Q: What does an independent-particle absorption spectrum (r2SCAN+rVV10, shifted to HSE06's gap) give for GaLiSi2SeS in P-3m1?
A: The calculated absorption onset relative to the band gap is 0.94 eV, the birefringence value (Δn) at λ = 589 nm is 0.085 and the real part of the complex refractive index at 589 nm is 2.99.

Task: estimate the an independent-particle absorption spectrum (r2SCAN, shifted to HSE06's gap) result for TaZrLaSrO4N2 in P2_1 (gap: HSE06, wavelength: 775, thickness: 500).
Answer: calculated absorption onset relative to the band gap 0.30 eV, real part of the complex refractive index at 775 nm 2.40 and birefringence value (Δn) at λ = 775 nm 0.060